DFT results

cubic Ba4Bi3 (space group I-43d)
functional: r2SCAN+rVV10
magnetic moment: 0.00 μB/formula unit